First-principles data

ZnTe [P6422]; r²SCAN+rVV10; volume of the conventional unit cell: 152.9 Å³; number of formula units Z: 3
Ti2WCo3Ge3 [Amm2]; DFT-r2SCAN (remark: doubtful); volume of the conventional unit cell: 241.2 Å³; number of formula units Z: 2
Ga5IrMg [P4/mmm]; DFT-r2SCAN; volume of the conventional unit cell: 118.3 Å³; number of atoms in the cell: 7
Cd3SSeTe [P3m1]; PW91; volume of the conventional unit cell: 183.6 Å³; number of atoms in the cell: 6; volume per atom: 30.59 Å³
BeMg4Si5F30 [P1]; DFT-r2SCAN; volume of the conventional unit cell (40 atoms): 431.2 Å³; volume per atom: 10.78 Å³
ZnC8N6 [Pmna]; r²SCAN+rVV10; volume of the conventional unit cell (Z = 2): 406.8 Å³; volume per atom: 13.56 Å³
CoPdNi4 [Cmmm]; DFT-HSE06 (remark: doubtful: the cell isn't fully relaxed); volume of the conventional unit cell (Z = 2): 148.8 Å³; volume per atom: 12.40 Å³
UCs2I4F2 [C2/m]; r²SCAN+U; volume of the conventional unit cell (Z = 2): 773.3 Å³; volume per atom: 42.96 Å³
NiCo4Ru [Amm2]; SevenNet-l3i5 (machine-learned potential); volume of the conventional unit cell (12 atoms): 134.4 Å³; volume per atom: 11.20 Å³
Lu3LaSe4F4 [Imm2]; r²SCAN+D3(BJ)-ATM; volume of the conventional unit cell (24 atoms): 436.8 Å³; volume per atom: 18.20 Å³
Pd3Sc2Y [P4/mmm]; PET-MAD-S 1.6 (machine-learned potential); volume of the conventional unit cell: 114.3 Å³; number of formula units Z: 1; volume per atom: 19.05 Å³
Al11Pd8 [P3m1]; DFT-r2SCAN; volume of the conventional unit cell: 314.4 Å³; number of formula units Z: 1